Task: estimate the HSE result for AgPRb2 in #63.
Answer: unit cell volume (16 atoms) 510.6 Å³ and volume per atom 31.91 Å³

Q: What does r²SCAN+rVV10 give for BiP6F3 in P-1?
A: The unit cell volume (Z = 8) is 1414 Å³.

Q: What does r²SCAN give for Rh2Cu3Al3 in P-62m?
A: The unit cell volume is 108.3 Å³, the number of atoms in the cell is 8 and the volume per atom is 13.54 Å³.

Task: estimate the r²SCAN+U result for Ba8F32Ni7Pb in #1.
Answer: unit cell volume 731.0 Å³, number of formula units Z 1 and volume per atom 15.23 Å³

Q: What does r²SCAN give for Li5AlSi2O8 in C2?
A: The unit cell volume (32 atoms) is 324.2 Å³ and the volume per atom is 10.13 Å³.

Task: estimate the r²SCAN result for Pd3Cu3Sn2 in R-3m.
Answer: unit cell volume (hexagonal axes, Z = 3) 361.7 Å³ and volume per atom 15.07 Å³

Task: estimate the r²SCAN result for BRuY2Zn in #123.
Answer: unit cell volume (5 atoms) 100.6 Å³

Q: What does r²SCAN give for Cu3O4Sn in #8?
A: The unit cell volume (Z = 2) is 202.4 Å³ and the volume per atom is 12.65 Å³.